First-principles data

SevenNet-0 (machine-learned potential) run on CrB-type VB (Cmcm), -2.25% uniaxial strain along [100] finished: strain energy per atom = 3.079 meV atom⁻¹, tension-positive uniaxial stress = -4.785 GPa
r2SCAN+U run on FeO (C2/m) finished: linear strain along a (%) per 1% increase in volume = 0.44, percent change in lattice parameter b per 1% change in volume = 0.24, Δc/c (%) per 1% ΔV/V = 0.31
r2SCAN+U+rVV10 run on SnMnI4 (C2/m) finished: Mn 3d PDOS per atom integrated over occupied states = 5.2, centre of gravity of the occupied Mn 3d states with respect to the top of the valence band = -4.63 eV, Sn 5s PDOS per atom integrated over occupied states = 2.0, centre of gravity of the occupied Sn 5s states with respect to the top of the valence band = -5.65 eV, Sn 5p PDOS per atom integrated over occupied states = 1.7, I 5p PDOS per atom integrated over occupied states = 5.4
r2SCAN meta-GGA run on TiNiSb (F-43m) finished: total magnetic moment per atom = 0.00 μ_B/atom
HSE06 + SOC run on In0.5625Ga0.4375As0.9375P0.0625/InP heterojunction, (001) orientation, at the in-plane lattice constant of InP finished: ΔE_c (second layer relative to the first layer) = 0.310 eV, ΔE_v (first layer relative to the second layer) = 0.415 eV, calculated bandgap of the first layer = 0.659 eV, calculated bandgap of the second layer = 1.384 eV
r2SCAN meta-GGA run on Mn4GeS8 (F222) finished: volume = 20.2 Å³ per atom
HSE06 hybrid DFT run on CdNi(TeO3)2 (P1) finished: calculated direct band gap = 3.78 eV, calculated E_g (with SOC) = 3.76 eV
HSE06 hybrid DFT run on tetragonal LaOF(001) slab, terminated by half a plane of F over La, from the bulk band edges finished: CBM depth below vacuum = 1.26 eV
r2SCAN meta-GGA run on Ga6K (Pm-3m) finished: volume = 30.7 Å³ per atom
strained cells' stresses (r2SCAN+rVV10) run on Sb2TeS2 (R3m), temperature: 900, bands: hse06, carriers: holes, doping: 19 finished: longitudinal elastic constant c_l (input to AMSET) = 64 GPa
r2SCAN+rVV10 run on LaBaS2 (R-3m) finished: DOS(E_F) = 0.41 per eV per atom
r2SCAN+U run on Fe3PaB4O12 (P1) finished: ΔE to next VB (same spin) = 0.29 eV, magnitude of the VBM offset between spin channels = 0.79 eV
HSE06 + SOC run on LaHO (P4/nmm), hole carriers finished: Seebeck coefficient S at T = 900 K and doping concentration 1e+18 cm⁻³ = 630 μV K⁻¹, Seebeck coefficient S at T = 900 K and doping concentration 1e+19 cm⁻³ = 432 μV K⁻¹, Seebeck coefficient S at T = 900 K and doping concentration 1e+20 cm⁻³ = 240 μV K⁻¹
r2SCAN+rVV10 run on Ir3Si(101)/Pt(100) finished: work of interfacial separation = 4.76 J/m2, minimum interfacial distance = 2.34 Å, contact potential difference (CPD) = -0.71 eV
r2SCAN meta-GGA run on IrFeMn2(111) slab (P4/mmm) finished: work function Φ = 4.75 eV
r2SCAN meta-GGA run on PtCaAs2 (P2/m) finished: DOS(E_F) = 0.099 per eV per atom
r2SCAN meta-GGA run on Mo2Ti4Si3C3 (C2/c) finished: Im ε_inter at ħω = 3 eV = 16, Im ε_inter at ħω = 5 eV = 13
r2SCAN+rVV10 run on Ca2BaF (Fd-3m) finished: convex hull distance ΔE_hull = 80 meV atom⁻¹, energy of cohesion = 3.41 eV atom⁻¹, density = 2.57 g/cc
HSE06 hybrid DFT run on Li3NaK8P4 (Imm2) finished: calculated minimum direct band gap = 1.176 eV
HSE06 hybrid DFT run on PdMgCsF6 (Imma) finished: calculated direct band gap = 2.75 eV
r2SCAN meta-GGA run on Sn4AlMg3Sr2 (P-4m2) finished: V_zz(Sr) = 0.76 ×10²¹ V/m², asymmetry parameter of the electric field gradient at Sr = 0.78, modulus of the strontium nuclear quadrupole coupling e²Qq/h = 5.62 MHz, highest zero-field quadrupole resonance frequency of the Sr nuclei = 0.888 MHz, V_zz(Al) = -0.75 ×10²¹ V/m², asymmetry parameter of the electric field gradient at Al = 0.00
r2SCAN meta-GGA run on VRhIrGa (I-4m2) finished: DOS(E_F) = 0.54 per eV per atom
r2SCAN meta-GGA run on AuPd3Sr2Ge4 (P-4m2) finished: G-modulus = 30.5 GPa, modulus of elasticity = 82.4 GPa, negative ratio of transverse to axial strain = 0.35, density = 8.09 g/cc, bulk modulus (K) = 90.7 GPa, universal anisotropy index A^U = 0.76
r2SCAN meta-GGA run on Zn2CdTe3 (Cmc2_1), bismuth-on-tellurium substitution (Bi_Te) (next to 1 Cd and 3 Zn), 1 in 18 finished: lattice constant a = 13.22 Å, cell length b = 7.647 Å, c = 7.296 Å, mean distance between the dopant and its 4 nearest neighbours = 2.713 Å, relative variation of the volume per atom = 0.285 %